With PBEsol, we obtain for Si: the Si(001) surface with 1 B and 2 Si added, structure bd76ed an energy from the start of -2.22 eV.